Calculated properties

[r2SCAN] Ca2RuSn3 in P63/mmc (remark: metallic, and in good metals electrons carry most of the heat): B/G = 1.71, longitudinal elastic wave velocity (vl) = 4.55 km s⁻¹, shear sound velocity = 2.61 km s⁻¹, mean sound speed = 2.90 km s⁻¹, TD = 302 K, glass limit of κ_lat = 0.67 W/m-K
[r2SCAN] hexagonal Zr3PdCu2Al3 in P-62m, #189: mean Bader charge on zirconium atoms = 1.48 e, mean Bader charge on palladium atoms = -3.13 e, mean Bader charge on copper atoms = -2.18 e, mean Bader charge on aluminum atoms = 1.02 e